Compound, Symmetry, Functional, Conventional cell volume (20 atoms) [Å³], Volume per atom [Å³]
Rb2KNpCl6, P21/c, r²SCAN+rVV10, 658.6, 32.93